Computed values

r2SCAN gives LaRuAuGe2 (P4/nmm) a total magnetic moment of 0.00 μB per formula unit.
PBEsol gives Ba$_{2}$PdGe$_{3}$ (Fmmm, #69) a total magnetic moment of 0.00 μB per formula unit.
r2SCAN gives Cu5MgO8 (F-43m) a total magnetic moment of 0.00 μB per formula unit.
PBEsol predicts that Pb$_{2}$FeSbO$_{6}$ (Fm$\bar{3}$m, #225) (remark: not the ground state) has a total magnetic moment of 5.0 μB per formula unit.
HSE06 gives Ca$_{4}$LaO$_{4}$N (I4/m, #87) a total magnetic moment of 0.00 μB per formula unit.
r2SCAN gives VAlB (Cmcm) (remark: the magnetic order is undecided) a total magnetic moment of 0.2 μB per formula unit.
r2SCAN predicts that Cr$_{4}$CoIr$_{3}$ (I4/mmm, #139) has a total magnetic moment of 0.00 μB per formula unit.
TPSS predicts that Sr2HfRuO6 (C2/m) (remark: another spin order may be lower) has a total magnetic moment of 2.00 μB per formula unit.